Calculated properties

Nb2RhPt6 in C2/m | DFT-r2SCAN | CIELAB lightness L*: 81 | color coordinate a*: 2 | b* coordinate in CIELAB colour space: -3 | metric chroma C*ab: 4
Cu3(CO3)2(OH)2 in P2_1/c | r²SCAN+U | largest sphere-integrated spin magnetisation: 0.72 Bohr magnetons | avg. spin splitting (VBM − 1 eV to VBM): 0.028 eV | average spin splitting in the lowest 1 eV of unoccupied states: 0.021 eV | energy of the lowest competing magnetic order relative to the lowest altermagnetic order: 0.0 meV per magnetic atom
H-terminated diamond(001) contacted by TiZn2 | r²SCAN with HSE06 band edges (remark: this method failed its lab check) | n-type barrier height: 4.94 eV | p-type barrier height: 0.36 eV
MnNi7 in Fm-3m, (111)-oriented surface | DFT-r2SCAN | r²SCAN adsorption energy of H: -0.66 eV | r²SCAN adsorption energy of Cl: -1.61 eV | r2SCAN-calculated ΔΔE_ads(H − Cl): 0.95 eV